m-HfO2, complex formed by Sr on the Hf site and Ti on the Hf site by DFT-r2SCAN -> minimum computed energy of the pair at 4.54 Å relative to the pair at its shortest separation (total charge -2) 0.39 eV
BaYCuSe3 (space group Cmcm) by GW (G₀W₀@r²SCAN) -> QP renormalization factor Z_VBM 0.74, Z_CBM 0.79
ordered SiSe0.5S1.5 (space group Cm), Se on the S site, Wyckoff position 2a at (0.62, 0, 0.32), chemical potentials most favourable to the defect by r²SCAN+rVV10 with HSE06 band edges -> formation energy (EF = Eg/2) 0.02 eV
Cr3Pt (space group Pm-3n), (110) surface, ending in half a plane of Cr over Cr and Pt by DFT-r2SCAN -> direction-averaged surface stress (tensile positive) -0.6 N/m
Ti2AlN (0001) on top of MgO (100) by r²SCAN+rVV10 (remark: this method failed a lab check: work of separation) -> interface separation energy 0.83 J m⁻²
NiPdBi2 (space group P-3m1) by DFT-r2SCAN -> plasma frequency ωp 6.32 eV, Fermi velocity vF (rms) 7.54 ×10⁵ m/s, product of resistivity and mean free path 10.0 ×10⁻¹⁶ Ω m², smallest principal plasma frequency 5.58 eV, plasma frequency along the direction where it is highest 6.65 eV, resistivity scaling figure of merit ρλ for the best axis 9.14 ×10⁻¹⁶ Ω m²
monoclinic LiV2(PO4)3 by r²SCAN+U -> magnetic moment 0.11 μ_B/atom
RbZnSb (space group P63/mmc) by DFT-r2SCAN -> min. optical phonon freq. at Γ (imag. as negative) 37.39 1/cm, average lattice thermal conductivity at 300 K 2.899 W m-1 K-1, κL perpendicular to c at 300 K 3.720 W m-1 K-1, lattice thermal conductivity parallel to c (300 K) 1.257 W m-1 K-1, average κL at 300 K (isotopically pure) 2.963 W m-1 K-1
Sr4NiGa3 (space group Pmm2) by DFT-r2SCAN -> hyperbolic window width 0.00 eV, average interband ε₂ between 800 and 2500 nm 25
Ba6PdPtAu (space group P-31c) by DFT-r2SCAN -> average Bader volume of Ba 43.4 Å3, average Bader volume of Pd 45.5 Å3, average Bader volume of Pt 46.5 Å3, average Bader volume of Au 55.2 Å3
Na4Li2O (space group P-3m1) by DFT-r2SCAN -> formation energy per atom -0.66 eV per atom
Ba2Rh3IrSn4 (space group P-4m2) by DFT-r2SCAN -> nearest-neighbour Ir–Sn distance 2.67 Å, nearest-neighbour Rh–Sn distance 2.67 Å, nearest-neighbour Ba–Sn distance 3.53 Å
YZnGe(10-10) surface (space group P63/mmc), top layer half a layer of Y, then ZnGe by DFT-r2SCAN -> outward displacement of the outermost Y atoms relative to the slab centre -0.32 Å
beta-Pb3(PO4)2 by r²SCAN shifted to the HSE06 gap with spin–orbit coupling -> photon energy hν at the 1 per micron onset of direct absorption 4.30 eV, calculated optical absorption onset relative to Eg 0.19 eV, photon energy hν at the 10 per micron onset of direct absorption 5.02 eV, direct absorption coefficient at 589 nm 0.00 per μm, photovoltaic efficiency limit of a 0.5 μm film from direct optical transitions 0.0 %
suredaite (PbSnS3) by r²SCAN+rVV10 (remark: without LO-TO splitting) -> highest phonon wavenumber at q = 0 (without LO–TO splitting) 324 1/cm
TaN (001) (rock salt structure)/Rh (001) interface by r²SCAN+rVV10 -> equilibrium interface separation deq 1.94 Å
Ag3NbSe3Te (space group R3m) by DFT-r2SCAN -> calculated band gap Eg 1.43 eV
MnCl2 (space group P-3m1) by r²SCAN+U+rVV10 -> magnitude of e²qQ/h at the Cl site 4.59 MHz, position of the highest-frequency peak in the chlorine NQR spectrum 2.29 MHz
GdOCl (space group P4/nmm), (100) surface, 9.7 Å film by PBEsol+D3(BJ)+U -> magnetic moment 2.33 μ_B/atom
Ru2NiSn (space group P4/mmm) by DFT-PBEsol -> formation energy per atom 0.11 eV per atom
SrCoZr2N4 (space group Cmcm) by DFT-HSE06 -> calculated band gap Eg 0.97 eV
B19 TiAu (space group Pmma), 300 K by DFT-r2SCAN -> phonon frequency at which cumulative κ_lat reaches 50% of the total 54 1/cm, phonon frequency at which cumulative κ_lat reaches 90% of the total 170 1/cm
amorphous 91TiO2·9SiO2 by r²SCAN+rVV10 (remark: a learned potential made the glass) -> minimum thermal conductivity κ_min at 300 K from the Cahill model 1.2 W m-1 K-1, glass-limit thermal conductivity from Cahill's formula for T ≫ ΘD 1.5 W m-1 K-1, speed of sound (longitudinal) 6.61 km s⁻¹, shear-wave velocity VS 3.60 km s⁻¹
half-Heusler NiZnSb by DFT-r2SCAN -> TCR at 300 K 0.36 % per K, specific electrical resistance at 77 K 1.3 μΩ cm, ρ_wire (8 nm, 300 K, best of three axes) 18 μΩ cm, current-weighted carrier mean free path ℓ (300 K) 13 nm, Drude relaxation time at 300 K 14 fs, electron thermal conductivity ke at 300 K (WF law) 95 W m-1 K-1
SrNi2Ge2 (space group Fmmm) by DFT-r2SCAN -> calculated band gap Eg 0.00 eV; vs measured: SrNi2Ge2 (ThCr2Si2 type, I4/mmm): band gap = 0 eV (a metal, no gap)
LuZnAl (space group Imma), in the LaZnAl lattice by DFT-r2SCAN -> directionally averaged bare plasma frequency 5.223 eV, direction-averaged resistivity scaling figure of merit (ρ0λ) 12.16 10⁻¹⁶ Ω m²
ZrRh3 on O-terminated diamond(001) by DFT-r2SCAN -> interface energy per unit area -2.61 J m⁻²
LiAgMgBr4 (space group Imma) by r²SCAN+rVV10 -> nearest-neighbour Ag–Br distance 2.62 Å, nearest-neighbour Mg–Br distance 2.63 Å, nearest-neighbour Li–Br distance 2.68 Å
amorphous Si0.85B0.08Zr0.07O1.042N0.612 by r²SCAN with HSE06's shift (remark: a learned potential made the glass) -> calculated E_Tauc 3.754 eV, real part of the refractive index at 633 nm 1.719
ordered Ta0.5Nb0.5C (space group P4/mmm) by DFT-r2SCAN -> superconducting Tc for a Coulomb pseudopotential of 0.10 17 K, superconducting Tc for a Coulomb pseudopotential of 0.16 11 K
InSbS3 (space group Cmc21) by rVV10 -> min. optical phonon freq. at Γ (imag. as negative) 20.96 1/cm
PdAuF6 (space group P-1), 300 K by r²SCAN+rVV10 -> lattice contribution to the thermal conductivity 3.1 W m-1 K-1, lattice thermal conductivity κ_pure of isotopically pure material 3.1 W m-1 K-1, phonon thermal conductivity κph in grains of size 100 nm 2.7 W m-1 K-1, lattice thermal diffusivity 1.2 mm²/s, isochoric heat capacity per unit volume 2.64 MJ/(m³ K), anharmonic phonon linewidth as a percentage of phonon frequency (weighted by heat capacity) 3.7